Calculated properties

Calculations on monoclinic AlLa2Sc (P2_1/m, #11) with DFT (r2SCAN) yield an E above hull of 44 meV/atom, an E_coh of 4.10 eV per atom, an electronic DOS g(EF) of 1.11 per eV per atom, a γ_bare of 10.40 mJ/(mol K²) and a D_calc of 5.10 g/cm3.
With DFT (r2SCAN), we obtain for tetragonal AuIn7Sr2 (P4mm, #99) an E above hull of 0.0 meV/atom, an E_coh of 2.87 eV per atom, an electronic DOS g(EF) of 0.25 per eV per atom, a γ_bare of 5.8 mJ/(mol K²), a D_calc of 7.07 g/cm3 and a DFT+SOC formation energy of -0.499 eV per atom.
Calculations on orthorhombic Co7Ni2 (Immm, #71) with PBEsol+DMFT yield an electronic specific heat coefficient Cel/T of 123.66 mJ/(mol K²).
Calculations on Ag4Zn2In (P1) with DFT (r2SCAN) yield an E above hull of 35 meV/atom, an E_coh of 2.42 eV per atom, an electronic DOS g(EF) of 0.28 per eV per atom, a γ_bare of 4.62 mJ/(mol K²) and a D_calc of 9.40 g/cm3.
Calculations on Li2B10H10 (P6422) with DFT (r2SCAN) yield a phonon contribution to the entropy (T = 50 K) of 13 J/(mol K), a phonon contribution to the entropy (T = 100 K) of 42 J/(mol K), a phonon contribution to the entropy (T = 200 K) of 103 J/(mol K), a phonon contribution to the entropy (T = 298 K) of 172 J/(mol K), a phonon contribution to the entropy (T = 600 K) of 381 J/(mol K) and a phonon contribution to the entropy (T = 1000 K) of 592 J/(mol K).
With DFT (r2SCAN), we obtain for olivine-type ErGeNaO4 a phonon contribution to the entropy (T = 50 K) of 9.8 J/(mol K), a phonon contribution to the entropy (T = 100 K) of 38.5 J/(mol K), a phonon contribution to the entropy (T = 200 K) of 98.0 J/(mol K), a phonon contribution to the entropy (T = 298 K) of 147.0 J/(mol K), a phonon contribution to the entropy (T = 600 K) of 252.0 J/(mol K) and a phonon contribution to the entropy (T = 1000 K) of 336.7 J/(mol K).
Calculations on orthorhombic AuPdPtY (Pmmm, #47) with DFT (r2SCAN) yield an E above hull of 0.0 meV/atom, an E_coh of 5.26 eV per atom, an electronic DOS g(EF) of 0.17 per eV per atom, a γ_bare of 1.56 mJ/(mol K²), a D_calc of 13.7 g/cm3 and a DFT+SOC formation energy of -0.917 eV per atom.
With PBEsol+DMFT, we obtain for cubic AsMn2V (Fm-3m, #225) an electronic specific heat coefficient Cel/T of 3.104 mJ/(mol K²).
Calculations on orthorhombic Au2Cu2Ni5 (Immm, #71) (under biaxial strain of -1% in the (001) plane) with PBEsol+DMFT yield an electronic specific heat coefficient Cel/T of 71.964 mJ/(mol K²).
Calculations on cubic Ge4Ir3PtTi4 (P-43m, #215) with DFT (r2SCAN) yield an average linear CTE at room temperature of 7.186 ppm/K, a Grüneisen constant γ at room temperature of 1.627, a molar heat capacity at constant pressure and 300 K of 292.7 J/(mol K) and an entropy at 298.15 K of 396.4 J/(mol K).
Calculations on Cu3CoSe4 (P-43m) with PBEsol+DMFT yield an electronic specific heat coefficient Cel/T of 30.528 mJ/(mol K²).
With DFT (r2SCAN), we obtain for orthorhombic Mg4Pd2Rh (Cmmm, #65) an E above hull of 72 meV/atom, an E_coh of 3.45 eV per atom, an electronic DOS g(EF) of 0.34 per eV per atom, a γ_bare of 5.67 mJ/(mol K²) and a D_calc of 5.63 g/cm3.
Calculations on NbRu3Si4 (R3) (on the lattice of NbCo3Si4) with PBEsol+DMFT yield an electronic specific heat coefficient Cel/T of 10.456 mJ/(mol K²).
With a learned potential, harmonic, at constant volume, without any electrons' part, on a structure that the potential relaxed and DFT didn't, we obtain for cubic HRh6Ti2 (Fm-3m, #225) a constant-volume heat capacity CV at 298 K (MLIP, harmonic approximation) of 196.2 J/(mol K).
With PBEsol+DMFT, we obtain for tetragonal Ni3Pd (I4/mmm, #139) an electronic specific heat coefficient Cel/T of 92.36 mJ/(mol K²).
With PBEsol+DMFT, we obtain for rhombohedral La2Rh3Zn (R-3m, #166) an electronic specific heat coefficient Cel/T of 7.236 mJ/(mol K²).